First-principles data

crystal  space group  theory  unit cell volume (16 atoms) [Å³]
Na2CdTiO4  I-4  HSE06  241.4